Simulation summary

GGA-PBEsol predicts that MgNi3Si2 in P63/mmc has a net magnetic moment of 0.00 μB per formula unit.
r²SCAN gives monoclinic UCdPb2O6 in P21/c, No. 14 a total magnetic moment per formula unit of 0.00 μB.
r²SCAN predicts that orthorhombic SnAm2S5 in Pbam, No. 55 has a total spin moment per formula unit of 12.0 μB.
r2SCAN+rVV10 gives monoclinic AgBa6Se2I3 in C2/m, No. 12 a magnetic moment of 0.00 μB per formula unit.
r²SCAN predicts that tetragonal Fe2MnTa3 in P4/mmm, No. 123 has a magnetic moment of 1.90 μB per formula unit.
r2SCAN+U gives triclinic W2FeLi4SbO12 in P1, No. 1 a magnetic moment of 0.00 μB per formula unit.
r²SCAN gives Mg2HgTe3 in Cc a total spin moment of 0.00 μB per formula unit.
HSE gives cadmoindite (cadmium indium sulfide) a net moment of 0.00 μB/formula unit.
r²SCAN predicts that L12 CrPt3 in Pm-3m (remark: the magnetic order is undecided) has a total magnetic moment per formula unit of 0.00 μB.
r2SCAN+U predicts that triclinic Ca16GeV15O48 in P-1, No. 2 (remark: the magnetic order is undecided) has a total spin moment of 15.00 μB per formula unit.
r²SCAN gives tetragonal Si16BC14N in P-42m, No. 111 a magnetic moment of 0.00 μB per formula unit.
r²SCAN predicts that trigonal Ga4CaBaO8 in P-31m, No. 162 has a magnetic moment per formula unit of 0.00 μB.
GGA-PBEsol gives tetragonal PbCoCu2Se4 in I-42m, No. 121 (remark: another spin order may be lower) a net magnetic moment of 2.06 μB/formula unit.
GGA-PBE predicts that Rb2CaOsO6 in Fm-3m has a net magnetic moment of 0.00 μB per formula unit.
r2SCAN+rVV10 predicts that tetragonal PaBO4 in I41/a, No. 88 has a magnetic moment of 0.00 μB/formula unit.
r2SCAN+rVV10 predicts that triclinic tin diselenide (SnSe2) in P-1, No. 2 has a total magnetic moment per formula unit of 0.00 μB.
r²SCAN gives rock-salt strontium selenide a total spin moment per formula unit of 0.00 μB.
r²SCAN gives hexagonal BeBaSiO4 in P63, No. 173 a total magnetic moment of 0.00 μB/formula unit.
r2SCAN0 gives orthorhombic lanthanum ferrite (remark: in its own antiferromagnetic order) a total spin moment per formula unit of 0.00 μB.
r2SCAN+rVV10 gives orthorhombic MgBa2P2 in Cmc21, No. 36 a total spin moment of 0.00 μB/formula unit.
r2SCAN+rVV10 gives cubic Ge20Sb3I4 in Pm-3n, No. 223 a magnetic moment per formula unit of 0.00 μB.
LDA (VWN) gives cubic Mn2MgS4 in Fd-3m, No. 227 (remark: another spin order may be lower) a net magnetic moment of 4.01 μB/formula unit.
HSE predicts that orthorhombic Sb2SiO5 in Cmc21, No. 36 has a total spin moment per formula unit of 0.00 μB.
r²SCAN gives cubic CdZr3N in Pm-3m, No. 221 a net magnetic moment of 0.00 μB per formula unit.
r²SCAN gives triclinic GeSiO9P2 in P1, No. 1 a total magnetic moment of 0.00 μB/formula unit.
r²SCAN predicts that orthorhombic CuPt2Sr3 in Pnma, No. 62 has a net moment of 0.00 μB/formula unit.
r²SCAN predicts that rhombohedral Li11Rb2Se6 in R3m, No. 160 has a net moment per formula unit of 0.00 μB.
r²SCAN predicts that monoclinic YTeO3F in P21/m, No. 11 has a total spin moment of 0.00 μB per formula unit.
rev-vdW-DF2 gives monoclinic OsRe16MoAs42 in Cm, No. 8 a magnetic moment of 0.00 μB per formula unit.
r2SCAN+rVV10 predicts that rhombohedral Re2Cs2Se5 in R-3c, No. 167 has a total spin moment of 0.00 μB/formula unit.
r²SCAN gives rhombohedral NiLi3Si in R3m, No. 160 a magnetic moment of 0.00 μB per formula unit.
r²SCAN gives Eu2NI in R-3m a total spin moment of 14.0 μB per formula unit.